{"formula": "Al₄Co₃Ru", "sg": "P4/mmm, no. 123", "xc": "DFT (r2SCAN)", "principal EFG component Vzz at the Ru site [×10²¹ V/m²]": 2.38, "EFG asymmetry parameter η at the Ru site": 0.91, "Ru NQCC (absolute value) [MHz]": 26.5, "highest Ru NQR frequency [MHz]": 7.12}
{"formula": "Br₂Sn₂Te", "sg": "R3̄m, no. 166", "xc": "r2SCAN+rVV10", "distance to the convex hull [meV atom⁻¹]": 53, "crystal binding energy relative to isolated atoms [eV atom⁻¹]": 3.04, "mass per unit volume [g/cm3]": 5.27, "DFT+SOC formation energy [eV atom⁻¹]": -0.546}
{"formula": "CuGd₂NaS₄", "sg": "Cmcm, no. 63", "xc": "r2SCAN shifted to the HSE06 gap", "computed absorption onset relative to the band gap [eV]": 0.41, "direct absorption onset at α = 10 μm⁻¹ [eV]": 3.31, "coefficient of direct absorption for 589 nm light [per μm]": 0.047, "limiting efficiency of a 0.5-micrometre-thick solar cell based on the direct absorption spectrum [%]": 11.8}
{"formula": "C₇H₉N₃O", "sg": "P2₁/c, no. 14", "xc": "r2SCAN+rVV10", "average QTAIM atomic volume of C [Å³]": 10.7, "average QTAIM atomic volume of H [Å³]": 5.3, "average QTAIM atomic volume of O [Å³]": 15.8, "average QTAIM atomic volume of N [Å³]": 13.8}